[DFT (r2SCAN)] Ti8AgZn3 (P4/mmm): average Bader volume per Ti atom = 13.7 Å³, average Bader volume per Ag atom = 22.3 Å³, average Bader volume per Zn atom = 19.4 Å³
[r2SCAN+rVV10] Ag2MgAlTe4 (I-4, tetragonal): average Bader volume per Ag atom = 24.9 Å³, average Bader volume per Mg atom = 7.7 Å³, average Bader volume per Al atom = 8.6 Å³, average Bader volume per Te atom = 45.9 Å³
[r2SCAN+rVV10] Rb3Ba2USe6 (C2/m): average Bader volume per Rb atom = 30.2 Å³, average Bader volume per Ba atom = 28.5 Å³, average Bader volume per U atom = 20.1 Å³, average Bader volume per Se atom = 42.2 Å³
[DFT (r2SCAN)] Ba2PdAg3In4 (P-4m2, tetragonal): average Bader volume per Ba atom = 28.3 Å³, average Bader volume per Pd atom = 25.4 Å³, average Bader volume per Ag atom = 26.4 Å³, average Bader volume per In atom = 26.0 Å³
[r2SCAN+rVV10] NiTiTe2 (Pmna, orthorhombic): average Bader volume per Ni atom = 13.1 Å³, average Bader volume per Ti atom = 10.7 Å³, average Bader volume per Te atom = 33.5 Å³
[DFT (r2SCAN)] MgNi2Sn (P63/mmc): average Bader volume per Mg atom = 5.8 Å³, average Bader volume per Ni atom = 17.0 Å³, average Bader volume per Sn atom = 21.5 Å³
[r2SCAN+U+rVV10] Rb2Fe2I7 (Cm, monoclinic): average Bader volume per Rb atom = 30.6 Å³, average Bader volume per Fe atom = 16.3 Å³, average Bader volume per I atom = 53.2 Å³
[DFT (r2SCAN)] Nb3W4Mo4 (C2/m, monoclinic): average Bader volume per Nb atom = 14.4 Å³, average Bader volume per W atom = 17.7 Å³, average Bader volume per Mo atom = 16.3 Å³
[DFT (r2SCAN)] Ca2Ag4Zn3Al (P-4m2, tetragonal): average Bader volume per Ca atom = 14.9 Å³, average Bader volume per Ag atom = 25.5 Å³, average Bader volume per Zn atom = 18.8 Å³, average Bader volume per Al atom = 14.3 Å³
[DFT (r2SCAN)] Pd2AgZn2 (P4/mbm, tetragonal): average Bader volume per Pd atom = 17.4 Å³, average Bader volume per Ag atom = 17.5 Å³, average Bader volume per Zn atom = 11.6 Å³
[DFT (r2SCAN)] La2CoRhGe4 (Amm2, orthorhombic): average Bader volume per La atom = 21.8 Å³, average Bader volume per Co atom = 14.6 Å³, average Bader volume per Rh atom = 20.0 Å³, average Bader volume per Ge atom = 20.5 Å³
[r2SCAN+U] RaCoTeO6 (C2, monoclinic): average Bader volume per Ra atom = 29.8 Å³, average Bader volume per Co atom = 6.8 Å³, average Bader volume per Te atom = 8.8 Å³, average Bader volume per O atom = 14.7 Å³
[DFT (r2SCAN)] ScZr5C6 (C2/m): average Bader volume per Sc atom = 9.3 Å³, average Bader volume per Zr atom = 11.5 Å³, average Bader volume per C atom = 14.9 Å³
[r2SCAN+rVV10] CaAgSeI (R-3m, rhombohedral): average Bader volume per Ag atom = 20.9 Å³, average Bader volume per Ca atom = 14.0 Å³, average Bader volume per Se atom = 30.1 Å³, average Bader volume per I atom = 50.4 Å³
[r2SCAN+rVV10] C20H22B2N2O14 (P-1): average Bader volume per C atom = 8.9 Å³, average Bader volume per H atom = 3.4 Å³, average Bader volume per B atom = 1.9 Å³, average Bader volume per O atom = 17.1 Å³, average Bader volume per N atom = 12.9 Å³
[r2SCAN+U] CaBi2FeO6 (R3, rhombohedral): average Bader volume per Ca atom = 11.6 Å³, average Bader volume per Bi atom = 17.7 Å³, average Bader volume per Fe atom = 8.1 Å³, average Bader volume per O atom = 14.1 Å³
[DFT (r2SCAN)] VMoB3 (Cmcm, orthorhombic): average Bader volume per V atom = 8.1 Å³, average Bader volume per Mo atom = 12.4 Å³, average Bader volume per B atom = 7.8 Å³
[DFT (r2SCAN)] YAg5Ga7 (Imm2): average Bader volume per Y atom = 17.3 Å³, average Bader volume per Ag atom = 18.5 Å³, average Bader volume per Ga atom = 17.7 Å³
[r2SCAN+rVV10] Ba3Bi2Te2S4 (R-3m, rhombohedral): average Bader volume per Ba atom = 27.1 Å³, average Bader volume per Bi atom = 26.6 Å³, average Bader volume per Te atom = 42.5 Å³, average Bader volume per S atom = 34.0 Å³
[DFT (r2SCAN)] CaAg2In2 (C2/m, monoclinic): average Bader volume per Ca atom = 15.9 Å³, average Bader volume per Ag atom = 25.0 Å³, average Bader volume per In atom = 28.0 Å³
[r2SCAN+U] MnIn2F6 (P-1): average Bader volume per Mn atom = 10.2 Å³, average Bader volume per In atom = 15.9 Å³, average Bader volume per F atom = 13.8 Å³
[DFT (r2SCAN)] Sc8Ru2Al (Imm2, orthorhombic): average Bader volume per Sc atom = 13.7 Å³, average Bader volume per Ru atom = 40.7 Å³, average Bader volume per Al atom = 38.4 Å³
[DFT (r2SCAN)] Sc5NiRh4 (P4/mmm, tetragonal): average Bader volume per Sc atom = 10.2 Å³, average Bader volume per Ni atom = 20.2 Å³, average Bader volume per Rh atom = 23.1 Å³
[r2SCAN+rVV10] Y5Sn2Sb2 (Cmce, orthorhombic): average Bader volume per Y atom = 18.0 Å³, average Bader volume per Sn atom = 38.3 Å³, average Bader volume per Sb atom = 43.5 Å³